Crystal  Symmetry  Case  Functional  Result  observed
Cr2S3  P-3  -  r2SCAN  Curie-Weiss temperature θCW -93 K  Cr2S3 (rhombohedral, R-3): Curie-Weiss temperature -610 K (fitted over 245-940 K)
Ga4InPt  P21/m  -  r2SCAN  density of states at the Fermi level with spin-orbit coupling 0.30 per eV per atom  -
Ti6O(0001) on LuIr2(111)  -  -  r²SCAN+rVV10  work of separation 5.95 J/m^2; minimum distance across the interface d_min 2.55 Å; contact potential Vc -1.06 eV  -
AgGaSnY  Pmmm  at the lattice parameters of MgYGaSn  r2SCAN  electronic density of states near the Fermi level (within about 0.2 eV) 0.366 states/eV per atom; average electron speed at the Fermi level 7.870 10⁵ m/s; polarization-averaged intraband plasma energy 5.680 eV; directionally averaged resistivity–mean free path product 13.84 10⁻¹⁶ Ω m²  -